Computed values

HSE12s gives Ti$_{2}$HgCl$_{4}$ [C2/m] (at a pressure of 2 GPa) a theoretical smallest direct gap of 0.789 eV. PBEsol predicts that Si$_{2}$GeSn [Cm] (uniaxial strain ∥ [010]: -1.5%) has a theoretical band gap of 0.00 eV. r2SCAN predicts that Na$_{2}$AgMgF$_{6}$ [P2$_{1}$/c] has a Curie Weiss temperature of -3.4 K. r2SCAN gives La$_{3}$AgZn$_{8}$ [R3m] a states at the Fermi level of 0.46 per eV per atom. r2SCAN gives Ti$_{2}$MnRh [P4/mmm] a reflectance (450 nm) of 58 %, a reflectance (550 nm) of 57 %, a reflectance (633 nm) of 55 % and a reflectance (650 nm) of 55 %. r2SCAN predicts that NbCoRhPd [Pmmm] has a quadrupole coupling size (Co) of 11.8 MHz, a highest NQR line (Co) of 2.41 MHz, a field gradient Vzz (Rh) of -3.66 ×10²¹ V/m², a field gradient's asymmetry (Rh) of 0.06, a field gradient Vzz (Pd) of 2.88 ×10²¹ V/m² and a field gradient's asymmetry (Pd) of 0.57. r2SCAN+rVV10 gives amorphous Ta52Ga26Zn22 oxide (remark: a learned potential made the glass) a harmonic heat capacity (100 K) of 0.153 J/(g K), a harmonic heat capacity (150 K) of 0.222 J/(g K), a harmonic heat capacity (200 K) of 0.275 J/(g K), a harmonic heat capacity (250 K) of 0.315 J/(g K), a harmonic heat capacity (300 K) of 0.345 J/(g K) and a harmonic heat capacity (400 K) of 0.385 J/(g K). PBEsol gives Cd$_{3}$ZnSe$_{2}$Te$_{2}$ [R3m] a lattice constant a of 4.372 Å, a lattice constant c of 42.91 Å, a density of 5.720 g/cm³ and a mean distance to the nearest neighbour of 2.637 Å.